DFT results

We ran r2SCAN+U on TlNpTiCl6 [P-31c, #163] and found that its largest spin moment within a sphere is 3.70 μB.

We ran r2SCAN+U on Sr2CuO2F2 [I4/mmm] and found that its largest spin moment within a sphere is 0.58 μB.

When Hf2RhAg3 [P4mm, #99] is calculated with r²SCAN, the largest spin moment within a sphere is 0.19 μB.

We ran r²SCAN on NaSrCrH6 [F-43m] and found that its largest spin moment within a sphere is 2.04 μB.

We ran r²SCAN on spinel iron indium sulfide and found that its largest spin moment within a sphere is 3.33 μB.

When VNiPt2 [I4/mmm, #139] is calculated with r²SCAN, the largest spin moment within a sphere is 1.04 μB.